DFT results

Task: estimate the DFT (r2SCAN) result for Bi₂ScLi₃ (P-3m1, trigonal).
Answer: total magnetic moment per atom 0.00 μ_B/atom

Task: estimate the WC result for CaCN₂ (R-3m, rhombohedral) (+1.5% biaxial strain in the (0001) plane, other dimensions held).
Answer: softest optical mode frequency at q = 0 (negative if unstable) 245.1 cm⁻¹

Task: estimate the r2SCAN+rVV10 result for Li2MgSiSe4 (P21/c).
Answer: theoretical E_gap 2.78 eV

Q: What does hybrid DFT (HSE06) give for Rb2SnSb2Se6 (P-3)?
A: The theoretical smallest direct band-gap energy Eg,dir is 1.67 eV.

Q: What does r2SCAN+rVV10 give for Bi₂LaO₄I (P4/mmm, tetragonal)?
A: The heat of formation is -2.11 eV/atom.

Task: estimate the DFT (r2SCAN) result for BaAg2Sn2 (I4/mmm).
Answer: minimum principal-axis plasma energy ħω_p,min 4.64 eV and ratio of the second-largest to the largest principal plasma energy 0.77

Task: estimate the DFT (r2SCAN) result for Cu₂Pd₂H (P4/mmm, tetragonal).
Answer: heat of formation -0.09 eV/atom

Task: estimate the r2SCAN+rVV10 result for UMnF₆ (R-3, rhombohedral).
Answer: total magnetic moment per atom 0.88 μ_B/atom

Q: What does DFT (r2SCAN) give for Sc₂O₂S (P6₃/mmc, hexagonal)?
A: The density is 3.78 g/cm^3, the energy relative to the most stable decomposition products is -34 meV atom⁻¹ and the E_coh per atom is 6.68 eV/atom.

Task: estimate the DFT (r2SCAN) result for VCs₂OCl₅ (I4mm, tetragonal).
Answer: heat of formation -1.97 eV/atom

Task: estimate the PET-OMAD-S (machine-learned potential) result for AlB2-type NbB₂.
Answer: elastic stiffness coefficient c44 219.7 GPa, Hill-averaged Poisson ratio 0.207, aggregate compressional wave velocity VP 8.461 km s⁻¹, speed of sound (shear waves, polycrystal) 5.144 km s⁻¹ and θD from elastic constants 810.1 K
In the lab, NbB2 (P6/mmm) shows a Debye temperature of 617 K (calorimetric, low temperature, acoustic modes only convention, low-temperature heat capacity).

Task: estimate the HSEsol result for Zr₄I₅Br₃ (Pm, monoclinic).
Answer: heat of formation -1.22 eV/atom